- tetragonal Sn6Ir4Y [I-42m]: r2SCAN colour CIELAB (L*) 72, colour CIELAB (a*) -2, colour CIELAB (b*) -5, colour CIELAB (C*) 5
- Rb3Sn4Br12 [Im-3]: r²SCAN+rVV10 colour CIELAB (L*) 52, colour CIELAB (a*) -7, colour CIELAB (b*) -7, colour CIELAB (C*) 9
- B11 AuTi: r2SCAN colour CIELAB (L*) 80, colour CIELAB (a*) 0.00, colour CIELAB (b*) 7, colour CIELAB (C*) 7
- ZrPd8 [I4/mmm]: r2SCAN colour CIELAB (L*) 79, colour CIELAB (a*) 0.00, colour CIELAB (b*) 2, colour CIELAB (C*) 2
- hexagonal Zr8Hf [P6/mmm]: r2SCAN colour CIELAB (L*) 80, colour CIELAB (a*) -1, colour CIELAB (b*) -1, colour CIELAB (C*) 1
- orthorhombic Sn2PtPd5 [Pbam]: r2SCAN colour CIELAB (L*) 85, colour CIELAB (a*) -1, colour CIELAB (b*) 3, colour CIELAB (C*) 3
- monoclinic SnMg [C2/m]: r2SCAN colour CIELAB (L*) 85, colour CIELAB (a*) 0.00, colour CIELAB (b*) -5, colour CIELAB (C*) 5
- hexagonal PdCoRe6 [P-6m2]: r2SCAN colour CIELAB (L*) 80, colour CIELAB (a*) -1, colour CIELAB (b*) -4, colour CIELAB (C*) 4
- tetragonal Zn3AuAg4Sr2 [P-4m2]: r2SCAN colour CIELAB (L*) 91, colour CIELAB (a*) -1, colour CIELAB (b*) 1, colour CIELAB (C*) 1
- orthorhombic Mn2Cr3V3 [Pmmm]: r2SCAN colour CIELAB (L*) 77, colour CIELAB (a*) 0.00, colour CIELAB (b*) -3, colour CIELAB (C*) 3
- cubic AcCu3Li4F12 [Im-3]: r²SCAN+U colour CIELAB (L*) 29, colour CIELAB (a*) 0.00, colour CIELAB (b*) -1, colour CIELAB (C*) 1
- trigonal Zn3Pd2Mg4 [P-3m1]: r2SCAN colour CIELAB (L*) 86, colour CIELAB (a*) -3, colour CIELAB (b*) -4, colour CIELAB (C*) 6
- monoclinic Y4SiSeS2 [P2/m]: r2SCAN colour CIELAB (L*) 61, colour CIELAB (a*) -2, colour CIELAB (b*) 4, colour CIELAB (C*) 4
- rhombohedral Sn2CuPd4La [R-3m]: r2SCAN colour CIELAB (L*) 77, colour CIELAB (a*) 1, colour CIELAB (b*) 9, colour CIELAB (C*) 9
- orthorhombic PdNiZr4 [Cmmm]: r2SCAN colour CIELAB (L*) 81, colour CIELAB (a*) 2, colour CIELAB (b*) 3, colour CIELAB (C*) 4
- orthorhombic Hf2BC [Cmcm]: r2SCAN colour CIELAB (L*) 72, colour CIELAB (a*) 0.00, colour CIELAB (b*) 4, colour CIELAB (C*) 4
- orthorhombic In4IrRuLa2 [Amm2]: r2SCAN colour CIELAB (L*) 76, colour CIELAB (a*) 0.00, colour CIELAB (b*) 1, colour CIELAB (C*) 1
- tetragonal FeMn2TaC [P4/mmm]: r2SCAN colour CIELAB (L*) 79, colour CIELAB (a*) -2, colour CIELAB (b*) 1, colour CIELAB (C*) 2
- monoclinic TaTiTe4 [C2/m]: r²SCAN+rVV10 colour CIELAB (L*) 63, colour CIELAB (a*) 4, colour CIELAB (b*) -2, colour CIELAB (C*) 4
- orthorhombic Au5Ag6Cu [Immm]: r2SCAN colour CIELAB (L*) 92, colour CIELAB (a*) 0.00, colour CIELAB (b*) 30, colour CIELAB (C*) 30
- rhombohedral Nb3TiZr3N8 [R-3m]: r2SCAN colour CIELAB (L*) 81, colour CIELAB (a*) 6, colour CIELAB (b*) 42, colour CIELAB (C*) 43
- AgAu2SnTe4 [I-42m]: r²SCAN+rVV10 colour CIELAB (L*) 59, colour CIELAB (a*) -2, colour CIELAB (b*) -8, colour CIELAB (C*) 8
- tetragonal Rh2BaGeAs [I4mm]: r2SCAN colour CIELAB (L*) 72, colour CIELAB (a*) 3, colour CIELAB (b*) 7, colour CIELAB (C*) 8
- orthorhombic AlZr2Si [Amm2]: r2SCAN colour CIELAB (L*) 74, colour CIELAB (a*) -1, colour CIELAB (b*) 1, colour CIELAB (C*) 1